Cr in Im-3m, no. 229 by r2SCAN meta-GGA => nearest neighbours (Cr–Cr) 2.56 Å
Pd2In2Bi in P4/mbm by r2SCAN meta-GGA => nearest neighbours (Pd–In) 2.82 Å, nearest neighbours (Pd–Bi) 3.05 Å
BaCu(CO<sub>3</sub>)F<sub>2</sub> in Pbcm, no. 57 by r2SCAN meta-GGA => nearest neighbours (C–O) 1.27 Å, nearest neighbours (Cu–F) 1.91 Å, nearest neighbours (Ba–F) 2.81 Å
Cs2CuMoS4 in Fddd by r²SCAN+rVV10 => nearest neighbours (Mo–S) 2.26 Å, nearest neighbours (Cu–S) 2.30 Å, nearest neighbours (Cs–S) 3.54 Å